{"compound": "ScBeB14", "space_group": "#74", "method": "HSE06", "sizes of the largest moments within atomic spheres (Sc) [μB]": 0.29}
{"compound": "Ba2RuRhPb2", "space_group": "#115", "method": "r2SCAN", "lowest optical phonon at the zone centre (negative if imaginary) [cm⁻¹]": 53.83}
{"compound": "Y3Pd2Ag3", "space_group": "#189", "method": "r2SCAN", "unscreened plasma energy of free electrons [eV]": 3.88, "least unscreened plasma energy over polarisations [eV]": 3.73, "lowest plasmon [eV]": 10.81, "plasmonic quality −ε1/ε2 at 633 nm": 0.49, "sunlight absorbed by an opaque piece [%]": 39, "daylight through a 10 nm film [%]": 39}
{"compound": "a-Nb-Ti-Si-Te-O (cation ratio Nb:Ti:Si:Te = 62:20:7:11)", "method": "r²SCAN+rVV10", "remark": "a learned potential made the glass", "harmonic heat capacity (100 K) [J/(g K)]": 0.206, "harmonic heat capacity (150 K) [J/(g K)]": 0.311, "harmonic heat capacity (200 K) [J/(g K)]": 0.393, "harmonic heat capacity (250 K) [J/(g K)]": 0.455, "harmonic heat capacity (300 K) [J/(g K)]": 0.501, "harmonic heat capacity (400 K) [J/(g K)]": 0.563}